First-principles data

r2SCAN+rVV10 run on tetragonal RbCsS (space group P4/nmm) finished: unit cell volume = 224.0 Å³, number of atoms in the cell = 6
r2SCAN+rVV10 run on orthorhombic VRb2S3 (space group Cmcm) finished: unit cell volume = 653.0 Å³, number of atoms in the cell = 24, volume per atom = 27.21 Å³
r2SCAN+U run on triclinic Co10Sr12O27 (space group P1) finished: unit cell volume (Z = 1) = 651.2 Å³
SOGGA11 run on monoclinic Pt6Rh2CoSc3 (space group C2/m) finished: unit cell volume = 371.9 Å³, number of formula units Z = 2
r2SCAN+rVV10 run on triclinic MoVTi2Te5 (space group P-1) finished: unit cell volume = 1719 Å³, number of formula units Z = 8
r2SCAN run on tetragonal Mg4BeH28B6 (space group P-4) finished: unit cell volume (Z = 1) = 538.2 Å³
r2SCAN run on monoclinic Sn7Ag4Sr3 (space group C2/m) finished: unit cell volume (Z = 2) = 733.0 Å³
r2SCAN run on monoclinic ScAuS2 (space group C2/c) finished: unit cell volume (16 atoms) = 348.5 Å³